Within DFT-r2SCAN, α-Co (P63/mmc) is found to have a unit cell volume of 21.17 Å³, a number of atoms in the cell of 2 and a volume per atom of 10.59 Å³.
Th2S2SeH2 (R-3m) was studied in rVV10, where its volume of the unit cell (hexagonal axes) equals 439.1 Å³, its number of formula units Z equals 3 and its volume per atom equals 20.91 Å³.
InAlS2 (C2/c) was studied in DFT-PBEsol, where its unit cell volume equals 371.7 Å³ and its number of formula units Z equals 4.
Within DFT-r2SCAN, LaPd2SnAs (P4/nmm) is found to have a volume of the unit cell (Z = 2) of 214.5 Å³.
Within DFT-HSE06, Ti5Mo6Cu (Immm) is found to have a conventional cell volume (24 atoms) of 364.5 Å³ and a volume per atom of 15.19 Å³.
Within LDA+U, Ba2SrTi3O9 (Cmm2) (remark: doubtful: this method may have relaxed the cell to another structure than the given one) is found to have a unit cell volume (Z = 2) of 365.2 Å³.
SiGe9 (Cm) was studied in HSE12s, where its unit cell volume (20 atoms) equals 451.3 Å³ and its volume per atom equals 22.57 Å³.
B2 SrCd was studied in PBE+D3(BJ), where its volume of the unit cell equals 63.95 Å³, its number of formula units Z equals 1 and its volume per atom equals 31.97 Å³.